formula & symmetry & case & theory & remark & result \\
\hline
Pb3S3Se2Sn2 & #160 & at 2 GPa & r2SCAN meta-GGA & - & lowest zone-center optical phonon frequency (negative if imaginary) 29.23 1/cm \\
CdZn3O4 (cadmium zinc oxide) & #115 & - & DFT (PBEsol) & - & lowest zone-center optical phonon frequency (negative if imaginary) 63.34 1/cm \\
AgCu2I4 & P-42m & +2.4% biaxial strain in the (001) plane, other dimensions held & HSE06 hybrid DFT & doubtful: the k-mesh, or the interpolation on it, may be too coarse & D(E) averaged from about 0.2 eV below to about 0.2 eV above EF 0.834 states/eV per atom \\
Be3HgMg2Te6 & Cm & - & DFT (PBEsol) & - & direction-averaged hole mass mh (harmonic mean) 0.417 m_0 \\
Mg5Zr intermetallic & #123 & - & r2SCAN meta-GGA & - & hyperbolic spectral bandwidth Δ(ħω) 0.00 eV; average interband ε₂ between 800 and 2500 nm 55 \\
PoCO3 & R3m & - & HSE06 hybrid DFT & - & calculated Eg (direct) 2.09 eV \\
TiW5Cr6 intermetallic & #71 & - & r2SCAN meta-GGA & - & Ti-3d N(EF) per eV per Ti atom 0.34; W-5d N(EF) per eV per W atom 0.16; Cr-3d N(EF) per eV per Cr atom 0.46 \\
La2AuScTe5 (lanthanum gold scandium telluride) & #36 & vacancy on the La sublattice, site 4a at 0 0.12 0.38, in the growth that favours it most & r2SCAN+rVV10 with HSE06 band edges & - & E_f(q = 0, EF = E_VBM) 1.01 eV; E_f(q = -1, EF = E_VBM) 1.02 eV; E_f(q = -2, EF = E_VBM) 1.05 eV; E_f(q = -3, EF = E_VBM) 1.12 eV \\
KGaBr6 (potassium gallium bromide) & #1 & -3% uniaxial strain along [001] & DFT-LDA & doubtful & direction-averaged hole mass mh (harmonic mean) 2.660 m_0 \\
AgGeO5Ta & #15 & - & r2SCAN shifted to the HSE06 gap & - & index of refraction for 589 nm light polarized perpendicular to the bc-plane 1.99; n (E ∥ b, λ = 589 nm) 2.01; n (E ∥ c, λ = 589 nm) 2.07 \\
K3Gd(C2O4)3·3H2O & P-1 & - & r2SCAN+rVV10 & - & K0 32 GPa \\
CoSb2-type rhodium diphosphide & - & electron carriers & r2SCAN+SOC & The undoped crystal's own electrons and holes change the coefficient by 10 μV/K or more up to 10¹⁹ per cm³ at 600 K and up to 10²⁰ at 900 K, and the second set's often at heavier doping and lower temperature too. Those values, of which some even have their sign reversed, hang on the gap, and on giving electrons and holes the same relaxation time. r2SCAN usually makes a gap too narrow. HSE06 gives these bands a gap of 0.81 eV & (S²σ/τ)_max at T = 300 K subject to abs(S) ≥ 100 μV/K 8.0 ×10¹⁰ W/(m K² s) \\
spinel FeS4Sc2 & - & - & r2SCAN meta-GGA & - & total magnetic moment per atom 0.00 μB/atom \\
Cd7HgS7Se & #160 & -1% uniaxial strain along [0001] & DFT (PBEsol) & - & calculated band gap 0.18 eV \\
Cs2Mg2SeTe2 & #12 & - & r2SCAN+rVV10 & - & calculated lowest direct bandgap including spin-orbit interaction 2.78 eV \\
InSiS3 & P-31m & - & DFT-LDA & - & lowest zone-center optical phonon frequency (negative if imaginary) 51.46 1/cm; orientationally averaged electronic relative permittivity εr,∞ 7.654; direction-averaged n(0) 2.767 \\